Calculated properties

Compound & Space group & Functional & Result \\
\hline
Sc4NiPd2Ag & R-3m & DFT-r2SCAN & energy above hull (E$_{hull}$) 15 meV atom⁻¹; cohesive energy 4.60 eV/atom; total DOS at the Fermi energy 0.66 per eV per atom; band value of the electronic specific heat coefficient 12.40 mJ/(mol K²); volumetric mass density 6.51 g cm⁻³ \\
orthorhombic Ca$_2$Ge (dicalcium germanide) & Pnma, orthorhombic & DFT-r2SCAN & heat capacity C$_v$ at 50 K 24.9 J/(mol K); heat capacity C$_v$ at 100 K 52.2 J/(mol K); heat capacity C$_v$ at 200 K 67.8 J/(mol K); heat capacity C$_v$ at 298 K 71.4 J/(mol K); heat capacity C$_v$ at 600 K 74.1 J/(mol K); heat capacity C$_v$ at 1000 K 74.4 J/(mol K) \\
rhombohedral K$_2$Zn(SeO$_3$)$_2$ & R-3m, rhombohedral & DFT-r2SCAN & entropy of lattice vibrations at 50 K 28 J/(mol K); entropy of lattice vibrations at 100 K 92 J/(mol K); entropy of lattice vibrations at 200 K 202 J/(mol K); entropy of lattice vibrations at 298 K 285 J/(mol K); entropy of lattice vibrations at 600 K 454 J/(mol K); entropy of lattice vibrations at 1000 K 588 J/(mol K) \\
monoclinic Ba$_5$LaSe$_6$ (barium lanthanum selenide) & C2/m, monoclinic & r2SCAN+rVV10 & energy above hull (E$_{hull}$) 20 meV atom⁻¹; cohesive energy 4.99 eV/atom; total DOS at the Fermi energy 0.24 per eV per atom; band value of the electronic specific heat coefficient 7.0 mJ/(mol K²); volumetric mass density 5.24 g cm⁻³ \\
monoclinic intermetallic CaNiZn & C2/m, monoclinic & DFT-r2SCAN & energy above hull (E$_{hull}$) 16 meV atom⁻¹; cohesive energy 2.96 eV/atom; total DOS at the Fermi energy 0.53 per eV per atom; band value of the electronic specific heat coefficient 3.78 mJ/(mol K²); volumetric mass density 4.69 g cm⁻³ \\
cubic FeAl (iron monoaluminide) & Pm-3m, cubic & PBEsol+DMFT & electronic specific-heat coefficient γ 11.098 mJ/(mol K²) \\
tetragonal Cs$_4$SnTe$_4$ (cesium tin telluride) & I-42m, tetragonal & a learned potential, quasi-harmonic to first order, at constant pressure, on a structure that the potential relaxed and DFT didn't & MLIP-predicted specific heat at constant pressure at 300 K 226.8 J/(mol K) \\
Mg3Ga3Al & C2/m & DFT-r2SCAN & energy above hull (E$_{hull}$) 39 meV atom⁻¹; cohesive energy 2.57 eV/atom; total DOS at the Fermi energy 0.27 per eV per atom; band value of the electronic specific heat coefficient 4.48 mJ/(mol K²); volumetric mass density 3.78 g cm⁻³ \\